Computed values

| Compound | Space group | Functional | Signed spin polarisation of the current (majority +, minority −) [%] | Minimum plasma frequency over all directions [eV] | max. eigenvalue of the ω_p tensor [eV] | ρ_0λ [10⁻¹⁶ Ω m²] | Best-axis resistivity scaling figure of merit ρ_0 × λ [10⁻¹⁶ Ω m²] | ρλ figure of merit along the least favorable axis [10⁻¹⁶ Ω m²] |
|---|---|---|---|---|---|---|---|---|
| hexagonal HfB2 | - | r²SCAN | 0.00 | 4.72 | 4.92 | 21.9 | 21.3 | 23.3 |
| Ba2TiNb4O9 | P4/mmm, No. 123 | r²SCAN | 0.00 | 1.28 | 2.75 | 38.2 | 30.4 | 78.6 |
| TaW3 | Immm, No. 71 | r²SCAN | 0.00 | 6.33 | 6.55 | 11.2 | 10.7 | 11.8 |